Q: What does r2SCAN give for the V_Y–Si_Y pair in cubic yttrium(III) oxide (Ia-3, No. 206) (remark: the host may rearrange around Si_Y–v_Y(0))?
A: The metastable transition level above valence band (0/-1) is 1.05 eV.

Q: What does r2SCAN give for the Sr_Hf–Sr_Hf pair in ordered Hf0.5Zr0.5O2 (Pc, No. 7) (ordered alloy)?
A: The metastable transition level above valence band (-1/-2) is 0.44 eV and the metastable transition level above valence band (-2/-3) is 0.85 eV.

Task: estimate the r2SCAN result for the V_Se–Al_Zn pair in zinc(II) selenide (remark: the host may rearrange around Al_Zn–v_Se(0)).
Answer: metastable transition level above valence band (+1/0) 1.75 eV

Task: estimate the r2SCAN result for a F_O center in hexagonal germanium oxide.
Answer: metastable transition level above valence band (+1/0) 3.69 eV and metastable transition level above valence band (0/-1) 2.91 eV

Task: estimate the HSE06 result for the Ba_Hf–Ba_Hf pair in monoclinic hafnium dioxide (remark: Ba_Hf–Ba_Hf(-2) has rearranged away from the named sites).
Answer: metastable transition level above valence band (-1/-2) 1.47 eV, metastable transition level below conduction band (-1/-2) 4.22 eV, metastable transition level above valence band (-2/-3) 2.36 eV and metastable transition level below conduction band (-2/-3) 3.33 eV

Q: What does r2SCAN give for the H_i–Ge_Al pair in α-aluminium oxide (R-3c, No. 167)?
A: The metastable transition level above valence band (+2/+1) is 4.28 eV and the metastable transition level above valence band (+1/0) is 3.13 eV.